compound, symmetry, case, experimental value, functional, remark, conduction-band effective mass [m_0]
ZnO, F-43m, +1.2% uniaxial strain along [110], "unstrained ZnO (hexagonal (C6v), P63mc): electron mass 0.28 m_e (single crystal)", r²SCAN, -, 0.18
Pb3HfZr2O9, Cmmm, -, -, r²SCAN, doubtful, 0.31
zinc-blende CdS, F-43m, "+2.4% biaxial strain in the (001) plane, other dimensions held", unstrained CdS (phase not stated): electron mass 0.21 m_e (averaged effective mass), GLLB-SC, -, 0.16
InAlSb2, P-4m2, -, -, PBEsol, -, 0.04
Au₂S (gold(I) sulfide), "Pn3̄m, cubic", -, -, r²SCAN, doubtful, 0.26
Ga4Se3S, R3m, -, -, r²SCAN+rVV10, -, 0.19
zircon-type lutetium orthovanadate, -, -, -, r²SCAN, -, 1.17
NaLiCdSiO₄, "Pmm2, orthorhombic", -, -, PBE, -, 0.27
Ca3Ga3SnGe2H3, R3, -, -, PBE, -, 0.20
paraelectric LiNbO3, R-3c, -, -, PBE, -, 0.57
rock-salt strontium telluride, -, pressurized to 2 GPa, -, PBEsol, -, 0.31
MgCdZnO₃, "P3m1, trigonal", uniaxial strain ∥ [11̄00]: -1.5%, -, GLLB-SC, -, 0.26
In3AsTe2Br2, P3m1, -, -, r²SCAN+rVV10, -, 0.14
ScGaAlN₃, "I4mm, tetragonal", -, -, PBEsol, doubtful, 0.24
B3 beryllium sulfide, -, pressurized to 6 GPa, -, PBEsol, -, 0.35
Sc₂In₃AlN₆, "Fmmm, orthorhombic", +2.25% [010]/[001] shear strain, -, r²SCAN, -, 0.16
Na₂HgO₂, "I4/mmm, tetragonal", "-4.5% biaxial strain in (001), no Poisson relaxation", -, PBE+D3, doubtful, 0.53
MgV₂O₆ (magnesium metavanadate), "C2/m, monoclinic", pressurized to 2 GPa, -, mBJ, doubtful, 1.70
rock-salt CaS, Fm-3m, -, -, r²SCAN, -, 0.42
Zr₂N₂S, "P3̄m1, trigonal", biaxially strained by +2% in the (0001) plane, -, PBEsol, -, 0.45
AlPS₄ (aluminum thiophosphate), "I4̄, tetragonal", -, -, PBEsol, -, 0.72
WMoS4, Cm, -3.6% biaxial strain in the (100) plane, -, r²SCAN+D3(BJ), doubtful, 0.50
YScAlN₃, "P3m1, trigonal", -, -, WC, doubtful: the gap is so narrow that the bands may be inverted, 0.27
tetragonal PbTiO3, P4mm, -, -, PBE, doubtful, 0.82